B12 H12 Zn1 in C2/c, No. 15 by r²SCAN => conventional cell volume (Z = 4) 1052 Å³, volume per atom 10.52 Å³
CsNiICl2 in P4/mmm by r²SCAN+U+rVV10 => volume of the unit cell (5 atoms) 138.8 Å³
Ge1 La2 Mg1 O6 in Fm-3m, No. 225 by r²SCAN => unit cell volume (40 atoms) 462.4 Å³
Ge4 Hf1 Mo1 in C2/m, No. 12 by GGA-PBEsol => cell volume 193.3 Å³, number of formula units Z 2